Simulation summary

Within r²SCAN, YMn2Ge2 (I4/mmm) is found to have a highest mode slope of 4.4 cm-1/GPa, a highest mode Gruneisen parameter of 1.47, a least Gruneisen parameter of modes from 50 cm-1 of 1.2 and a bulk modulus of 85 GPa. Within r²SCAN, Sc$_7$In$_3$ (Immm, #71) is found to have a log moment slope with log volume of 0.15 and a hydrostatic bulk modulus of 68.4 GPa. Within r²SCAN+rVV10, AgC$_2$S$_2$O$_6$F$_6$ (P$\bar{1}$, #2) is found to have a magnetic moment of 0.00 μB per atom. Within r²SCAN+rVV10, monolayer TiS3 on IrTe2 is found to have a spacing of 3.26 Å and a work function of the contact of 5.16 eV. NiAg (Pmma) was studied in EAM (force field) (remark: without LO-TO splitting), where its highest zone-center phonon equals 218 cm⁻¹. the (210) Ag2CuTaTe4 surface (P-42m) was studied in r²SCAN (remark: may be polar), where its surface energy equals 0.47 J/m². Sc$_6$Au$_2$ON (Fm$\bar{3}$m, #225) was studied in r²SCAN, where its volume equals 16.7 Å³ per atom. AgScSeS (R3m, #160) was studied in r²SCAN (remark: signs depend on the cell's orientation), where its second-harmonic coefficient (d31) equals -18.3 pm/V, its second-harmonic coefficient (d22) equals 13.7 pm/V and its second-harmonic coefficient (d33) equals -3.39 pm/V. Cs$_2$Rb$_2$OBr$_2$ (I4/mmm, #139) was studied in optB88-vdW, where its volume equals 36.8 Å³ per atom. Within Stillinger-Weber (force field), Cd$_2$HgSTe$_2$ (I$\bar{4}$m2, #119) is found to have a lowest optical phonon at the zone centre (negative if imaginary) of 55.31 cm⁻¹. Within GGA-PBEsol, ordered Ga$_{0.75}$Al$_{0.25}$P$_{0.5}$As$_{0.5}$ (Pmm2, #25) (remark: doubtful) is found to have a static dielectric constant of 13.2. GaAl2BP4 (R3m) (+1.2% biaxial strain in the (0001) plane) was studied in r²SCAN, where its lowest optical phonon at the zone centre (negative if imaginary) equals 80.88 cm⁻¹. the Cu$_2$HgSiSe$_4$(110)/RbHoSe$_2$(10$\bar{1}$1) interface was studied in r²SCAN+rVV10 with HSE06 band edges (remark: 4f levels left out), where its valence offset (film less substrate) equals 0.340 eV and its conduction offset (film less substrate) equals -1.18 eV. Tb$_4$Si$_3$S$_{12}$ (P2$_1$/c, #14) was studied in r²SCAN, where its hole mass (along b) equals 1.7 m_e, its hole mass (along a) equals 3.8 m_e and its hole mass (normal to the ab plane) equals 24 m_e. Within r²SCAN, the (110) facet of TiFeIrGa (F$\bar{4}$3m, #216) (slab thickness = 10.5 Å) (remark: doubtful) is found to have a mean distance to the nearest neighbour of 2.536 Å, a distance between the film's outermost nuclei of 8.925 Å and a shortest distance between two atoms of 2.489 Å. A hydrogen interstitial defect ($\mathrm{H_{i}}$) in ZrO$_2$ (P4$_2$/nmc, #137) (growth conditions giving the lowest defect formation energy) was studied in r²SCAN with HSE06 band edges, where its formation energy with Fermi level in mid gap equals 1.22 eV. Ba$_2$Te$_3$ (I4$_1$/amd, #141) was studied in HSE06, where its calculated band gap equals 0.00 eV. Within r²SCAN+U, NaInNpCl$_6$ (P$\bar{3}$1c, #163) is found to have a volume of 32.2 Å³ per atom. Within r²SCAN+U+rVV10, K$_2$VCl$_6$ (Immm, #71) is found to have a field gradient Vzz (K) of -0.28 ×10²¹ V/m², a field gradient's asymmetry (K) of 0.55, a quadrupole coupling size (K) of 0.408 MHz, a highest NQR line (K) of 0.214 MHz, a field gradient Vzz (V) of 9.64 ×10²¹ V/m² and a field gradient's asymmetry (V) of 0.12. La$_6$RuZn$_2$ (Amm2, #38) was studied in r²SCAN, where its permittivity at 633 nm (ε1) equals -9.7 and its permittivity at 633 nm (ε2) equals 20. Within r²SCAN, TlRh(SO$_4$)$_2$ (C2/m, #12) is found to have a density of 4.90 g/cm³. Sc$_5$ZrSb$_6$ (C2/m, #12) was studied in r²SCAN+rVV10, where its unscreened plasma energy of free electrons equals 3.28 eV, its least unscreened plasma energy over polarisations equals 3.21 eV, its lowest plasmon equals 15.88 eV, its sunlight absorbed by an opaque piece equals 56 %, its daylight through a 10 nm film equals 28 % and its width of hyperbolic range equals 0.00 eV. C$_{20}$H$_{12}$Cd$_3$N$_2$O$_{12}$ (P$\bar{1}$, #2) was studied in r²SCAN+rVV10, where its electron mass (at 17° from the normal to the ab plane) equals 2.2 m_e, its electron mass (at 15° from [1−10]) equals 3.8 m_e and its electron mass (at 21° from [111]) equals 9.3 m_e. Within r²SCAN+rVV10, a-Si-Y-Al-O-N (cation ratio Si:Y:Al = 58:37:5, N/(N+O) = 0.44) (remark: a learned potential made the glass) is found to have an electronic dielectric constant of 3.77 and a static dielectric constant of 13.0.